At the SevenNet-l3i5 (machine-learned potential) level, Eu2H3F (P-3m1) shows a Hill-averaged shear modulus GH of 17.32 GPa, a Young's modulus (Voigt–Reuss–Hill average) of 47.14 GPa, a C11 of 96.97 GPa, a C12 of 68.08 GPa, a C13 of 33.69 GPa and a C33 of 68.06 GPa.
At the PET-OMat-S (machine-learned potential) level, Sr2AuGa (R3m) shows a Hill-averaged shear modulus GH of 9.46 GPa, a Young's modulus (Voigt–Reuss–Hill average) of 23.15 GPa, a C11 of 51.50 GPa, a C12 of 24.52 GPa, a C13 of 4.30 GPa and a C33 of 8.61 GPa.
According to SevenNet-0 (machine-learned potential), Zr2Hf2C3S (Cmmm) (superlattice with 1/1 periodicity) has a Hill-averaged shear modulus GH of 123.2 GPa, a Young's modulus (Voigt–Reuss–Hill average) of 314.4 GPa, a highest zone-center phonon frequency of the computed cell of 566.2 cm⁻¹, a Poisson's ratio (Voigt–Reuss–Hill average) of 0.276, a longitudinal sound speed in the polycrystalline material of 6.626 km s⁻¹ and a transverse acoustic velocity vT in polycrystalline form of 3.688 km s⁻¹.
According to SevenNet-l3i5 (machine-learned potential), Mg3HgO4 (P-6m2) has a Hill-averaged shear modulus GH of 21.94 GPa, a Young's modulus (Voigt–Reuss–Hill average) of 61.94 GPa, a C11 of 155.7 GPa, a C12 of 142.4 GPa, a C13 of 88.88 GPa and a C33 of 128.2 GPa.
At the DFT-PBEsol level, Mg4SSeTe2 (Amm2) shows a Hill-averaged shear modulus GH of 13.57 GPa, a Young's modulus (Voigt–Reuss–Hill average) of 36.83 GPa, a Poisson's ratio (Voigt–Reuss–Hill average) of 0.357, a longitudinal sound speed in the polycrystalline material of 4.255 km s⁻¹ and a transverse acoustic velocity vT in polycrystalline form of 2.006 km s⁻¹.
According to SevenNet-l3i5 (machine-learned potential), Zn3VNb2Ti6 (Cmmm) has a Hill-averaged shear modulus GH of 24.66 GPa, a Young's modulus (Voigt–Reuss–Hill average) of 69.01 GPa, a highest zone-center phonon frequency of the computed cell of 222.7 cm⁻¹, an E_mix (ref. Ti2VZn and Ti2NbZn, both P4/mmm) of 16.98 meV atom⁻¹, a Poisson's ratio (Voigt–Reuss–Hill average) of 0.399 and a longitudinal sound speed in the polycrystalline material of 4.907 km s⁻¹.
According to EAM (force field), Cu3Co (R-3m) has a Hill-averaged shear modulus GH of 53.77 GPa, a Young's modulus (Voigt–Reuss–Hill average) of 142.3 GPa, a C11 of 233.9 GPa, a C12 of 99.90 GPa, a C13 of 75.83 GPa and a C33 of 239.1 GPa.
At the DFT-PBEsol level, V3NbCN3 (P3m1) shows a Hill-averaged shear modulus GH of 215.2 GPa, a Young's modulus (Voigt–Reuss–Hill average) of 530.7 GPa, a C11 of 575.7 GPa, a C12 of 218.7 GPa, a C13 of 138.5 GPa and a C33 of 863.4 GPa.
At the PET-OMAD-S (machine-learned potential) level, Zr5In3 (Cmmm) shows a Hill-averaged shear modulus GH of 42.65 GPa, a Young's modulus (Voigt–Reuss–Hill average) of 111.3 GPa and a Poisson's ratio (Voigt–Reuss–Hill average) of 0.304.
According to SevenNet-0 (machine-learned potential), SrZn2O3 (Immm) has a Hill-averaged shear modulus GH of 47.94 GPa, a Young's modulus (Voigt–Reuss–Hill average) of 126.3 GPa, a Poisson's ratio (Voigt–Reuss–Hill average) of 0.317, a longitudinal sound speed in the polycrystalline material of 5.568 km s⁻¹, a transverse acoustic velocity vT in polycrystalline form of 2.880 km s⁻¹ and a ΘD (elastic) of 410.8 K.
According to PET-OMat-S (machine-learned potential), PtMoGe (Pnma) has a Hill-averaged shear modulus GH of 47.16 GPa, a Young's modulus (Voigt–Reuss–Hill average) of 131.1 GPa, a Poisson's ratio (Voigt–Reuss–Hill average) of 0.390, a longitudinal sound speed in the polycrystalline material of 4.492 km s⁻¹, a transverse acoustic velocity vT in polycrystalline form of 1.907 km s⁻¹ and a ΘD (elastic) of 257.3 K.
At the PET-OMat-S (machine-learned potential) level, Ti4FeC2N3 (R3m) shows a Hill-averaged shear modulus GH of 172.0 GPa, a Young's modulus (Voigt–Reuss–Hill average) of 425.6 GPa, a C11 of 516.6 GPa, a C12 of 159.6 GPa, a C13 of 155.2 GPa and a C33 of 456.9 GPa.
At the PET-OMAD-S (machine-learned potential) level, AgLuMg2 (F-43m) shows a Hill-averaged shear modulus GH of 19.74 GPa, a Young's modulus (Voigt–Reuss–Hill average) of 52.83 GPa, a C11 of 65.82 GPa, a C12 of 48.74 GPa, a C44 of 34.22 GPa and a Poisson's ratio (Voigt–Reuss–Hill average) of 0.338.
At the PET-OMat-S (machine-learned potential) level, platinum monogermanide (P63/mmc) shows a Hill-averaged shear modulus GH of 46.04 GPa, a Young's modulus (Voigt–Reuss–Hill average) of 123.3 GPa, a C11 of 158.0 GPa, a C12 of 95.98 GPa, a C13 of 86.27 GPa and a C33 of 345.7 GPa.
According to DFT-PBEsol, sodium arsenide (P63/mmc) has a Hill-averaged shear modulus GH of 14.95 GPa, a Young's modulus (Voigt–Reuss–Hill average) of 37.26 GPa, a C11 of 49.95 GPa, a C12 of 19.13 GPa, a C13 of 6.28 GPa and a C33 of 57.35 GPa.
According to rev-vdW-DF2, Y2CI2 (P-3m1) has a Hill-averaged shear modulus GH of 22.30 GPa, a Young's modulus (Voigt–Reuss–Hill average) of 55.82 GPa, a C11 of 117.5 GPa, a C12 of 31.46 GPa and a C13 of 9.39 GPa.